r2SCAN + SOC gives Fr2KNbTe4 (francium potassium niobium telluride) (I-42m, tetragonal) a r2SCAN band gap with spin-orbit coupling of 1.30 eV.
r2SCAN + SOC predicts that TlHgAlF6 (thallium mercury aluminum fluoride) (Imma, orthorhombic) has a r2SCAN band gap with spin-orbit coupling of 3.32 eV.
r2SCAN + SOC gives InAs (indium arsenide) (P4_2/mnm, tetragonal) a r2SCAN band gap with spin-orbit coupling of 0.19 eV. Experiment gives InAs (F-43m) a band gap of 0.36 eV (300 K).
r2SCAN + SOC predicts that MgAlIO6 (P-31c, trigonal) has a r2SCAN band gap with spin-orbit coupling of 3.52 eV.
r2SCAN + SOC predicts that WTe3O12 (P-1, triclinic) has a r2SCAN band gap with spin-orbit coupling of 2.51 eV.
r2SCAN + SOC predicts that SrYIn intermetallic (Pnma, orthorhombic) has a r2SCAN band gap with spin-orbit coupling of 0.07 eV.
r2SCAN + SOC gives Ba2Ge5N8 (Pmn2_1, orthorhombic) a r2SCAN band gap with spin-orbit coupling of 2.55 eV.
r2SCAN + SOC predicts that Sr2LaTaO6 (strontium lanthanum tantalum oxide) (P2_1/c, monoclinic) has a r2SCAN band gap with spin-orbit coupling of 4.27 eV.
r2SCAN + SOC predicts that ZrNbO4F (P222_1, orthorhombic) has a r2SCAN band gap with spin-orbit coupling of 3.58 eV.
r2SCAN + SOC predicts that Y(SeO4)Cl (C2/m) has a r2SCAN band gap with spin-orbit coupling of 3.57 eV.
r2SCAN + SOC predicts that CaZn2TeO6 (R3, rhombohedral) has a r2SCAN band gap with spin-orbit coupling of 2.73 eV.
r2SCAN + SOC predicts that Rb3Mg2SnCl9 (rubidium magnesium tin chloride) (P-3m1, trigonal) has a r2SCAN band gap with spin-orbit coupling of 3.52 eV.
r2SCAN + SOC predicts that Cs2CeCl6 (Fm-3m) has a r2SCAN band gap with spin-orbit coupling of 1.88 eV.
r2SCAN + SOC gives TlBeGaBr4 (thallium beryllium gallium bromide) (P2_1/m, monoclinic) a r2SCAN band gap with spin-orbit coupling of 3.09 eV.
r2SCAN + SOC gives C7H9NO (Pc, monoclinic) a r2SCAN band gap with spin-orbit coupling of 3.90 eV.
r2SCAN + SOC predicts that Rb3CuO2 (rubidium copper oxide) (P2_1/c, monoclinic) has a r2SCAN band gap with spin-orbit coupling of 1.87 eV.